At the HSE06 hybrid DFT level, tellurium on the bismuth site (TeBi) in BiTeI (P2₁/m) (remark: further charges may be stable) shows a transition level (+/-) above Ev of 1.12 eV, a transition level (+/-) below Ec of 0.61 eV, a transition level (-/3-) above Ev of 1.56 eV and a transition level (-/3-) below Ec of 0.17 eV.
At the r²SCAN+U+rVV10 level, Cd5MnBr12 (C2/m) shows a Vzz at the Mn nucleus of 0.27 ×10²¹ V/m², an EFG asymmetry parameter η at the Mn site of 0.03, a Mn quadrupolar coupling magnitude of 2.12 MHz and a highest zero-field quadrupole resonance frequency of the Mn nuclei of 0.635 MHz.
According to r²SCAN+rVV10, BiInTe (P3m1) has an incompressibility of 25 GPa.
According to r²SCAN+rVV10 shifted to the HSE06 gap, CsAmCl₃ (P4/mbm) has a RI (long-wavelength limit) of 1.82, a high-frequency dielectric constant of 3.31, a n(589 nm) of 1.97, a birefringence in the long-wavelength limit of 0.015, a double refraction for 589 nm light of 0.051 and an energy at which direct absorption first reaches 1 per micrometre of 2.28 eV.
According to r²SCAN+rVV10, monoclinic K₂TeBr₆ (P2₁/c) has a Vzz at the K nucleus of -0.47 ×10²¹ V/m², an EFG asymmetry parameter η at the K site of 0.75, a K quadrupolar coupling magnitude of 0.679 MHz, a highest zero-field quadrupole resonance frequency of the K nuclei of 0.370 MHz, a Vzz at the Te nucleus of -1.33 ×10²¹ V/m² and an EFG asymmetry parameter η at the Te site of 0.65.
At the r²SCAN+rVV10 level, CrPoI (P-3m1) shows a maximum local moment m_max of 3.42 μB, a saturation magnetisation μ_0M_s of 0.00 T and an energy change from FM to the most stable non-FM ordering of -17 meV per magnetic atom.
At the r²SCAN with HSE06 band edges level, a substitutional nitrogen impurity at the oxygen site (NO) in Sr₂TiO₃F₂ (P4/nmm) (Wyckoff 4f, x = 0.75, y = 0.25, z = 0.29) (remark: further charges may be stable) shows an emission linewidth at 300 K for electron capture by the 0 charge state of 0.72 eV.
According to MS-B86bl, the (110) surface of Ni2CuSb (Fm-3m) (8.3 Å film) (remark: doubtful: it includes the strain energy of another functional's geometry) has a surface formation energy of 1.05 J/m^2.
At the r2SCAN meta-GGA level, Ti₂NiB₂ (Cmmm) shows an unscreened free-electron (Drude) plasma energy of 4.13 eV, a lowest unscreened intraband plasma energy over electric-field directions of 2.63 eV, a position of the lowest plasmon resonance of 20.63 eV, a total solar absorptance of an opaque surface of 46 %, a T_vis of a 10 nm film of 22 % and a spectral width of the hyperbolic regime of 0.00 eV.
According to r2SCAN meta-GGA, Yb(SeO₃)Cl (Pnma) has a mh* (∥ a) of 3.4 m0, an effective mass of holes in the c direction of 4.6 m0 and a b-axis hole mass mh,b of 9.4 m0.
At the PET-MAD-S 1.6 (machine-learned potential) level, Ba₂SrCaSb₂ (P4̄m2) shows a lowest optical-branch frequency at the BZ center (negative for an imaginary mode) of 52.78 1/cm.
According to r²SCAN+rVV10, KCmSe2 (R-3m) has a total moment μ_tot of 0.00 μB per formula unit.